Computed values

Ni3Cu in P-6m2, (10-11) surface, ending in Ni over Ni and Ni and, on the other side, ending in Cu over Ni by r²SCAN => average surface energy 2.20 J/m2, azimuthally averaged mean surface stress (tensile > 0) 1.7 N/m
W₂MoSe₆ in #156, (0001) face, top layer Se, then W, Se, Se and Mo and, on the other side, top layer Se, then W, Se and Se by r2SCAN+rVV10 => average surface energy 0.20 J/m2, cleavage energy per unit area 24.5 meV/Å², azimuthally averaged mean surface stress (tensile > 0) 0.0 N/m
CoGa₃ in #136, (1 1 1) face, top layer 2 Ga, then Co and, on the other side, top layer Ga, then 2 Ga by r²SCAN => average surface energy 1.06 J/m2, azimuthally averaged mean surface stress (tensile > 0) 1.9 N/m
pyrochlore Y₂Hf₂O₇, (2 1 1) face, top layer half a layer of YHfO, then O by r²SCAN => average surface energy 1.60 J/m2, offset of occupied surface levels above the VB edge 0.59 eV, depth of empty surface states below the conduction band minimum 1.44 eV, azimuthally averaged mean surface stress (tensile > 0) 0.9 N/m
Ca₃Mo₂O₇ in #9, (0 0 1) face, top layer 1.5 O (out of 2 O), then Ca and, on the other side, top layer 0.5 O (out of 2 O), then O, O, 2 Ca, O, 2 Mo, 2 O, Ca, 2 O and O by r2SCAN+U => average surface energy 1.28 J/m2, azimuthally averaged mean surface stress (tensile > 0) -0.4 N/m
GdCuAs2 in P4/nmm, (001) surface, ending in Gd over As and, on the other side, ending in 2 As over Gd by r²SCAN => average surface energy 1.42 J/m2, azimuthally averaged mean surface stress (tensile > 0) -1.3 N/m
YbTl in Pm-3m, (111) surface, ending in Yb over Tl and, on the other side, ending in Tl over Yb by r²SCAN => average surface energy 0.88 J/m2, azimuthally averaged mean surface stress (tensile > 0) 0.9 N/m
Sc₄Ir₇Si₆ in #229, (1 0 0) face, top layer Sc₄Ir₂, then Si and, on the other side, top layer Si, then Ir₅Si₄ by r²SCAN => average surface energy 2.28 J/m2, azimuthally averaged mean surface stress (tensile > 0) 2.7 N/m
La₃Ni₃Si₇ in #38, (0 0 1) face, top layer half a layer of La, then Ni and, on the other side, top layer half a layer of La, then Si and 2 Si by r²SCAN => average surface energy 1.57 J/m2, azimuthally averaged mean surface stress (tensile > 0) 0.6 N/m
Cu₃PSe₃S in #8, (0 1 0) face, top layer CuPSeS, then CuSe and, on the other side, top layer CuSe, then CuSe by r²SCAN => average surface energy 0.36 J/m2, azimuthally averaged mean surface stress (tensile > 0) 1.2 N/m
SmAuGe in P63mc, (0001) surface, ending in half a plane of Sm over Au and, on the other side, ending in half a plane of Sm over Ge by r²SCAN => average surface energy 1.37 J/m2, azimuthally averaged mean surface stress (tensile > 0) 0.6 N/m
BaNiO₂ in #63, (1 1 1) face, top layer half a layer of Ba, then O by r2SCAN+U => average surface energy 1.13 J/m2, depth of empty surface states below the conduction band minimum 0.68 eV, azimuthally averaged mean surface stress (tensile > 0) 0.7 N/m